Calculated properties

We ran PBE+U on heazlewoodite (Ni3S2) and found that its conventional cell volume (hexagonal axes, Z = 3) is 242.1 Å³ and its volume per atom is 16.14 Å³. When Sr2CuSbO6 (Fm-3m, no. 225) is calculated with SevenNet-0 (machine-learned potential), the unit cell volume (Z = 4) is 512.4 Å³ and the volume per atom is 12.81 Å³.